Q: What does DFT (PBEsol) give for Ag3In in Pmmn?
A: The cell volume V (8 atoms) is 141.7 Å³ and the volume per atom is 17.71 Å³.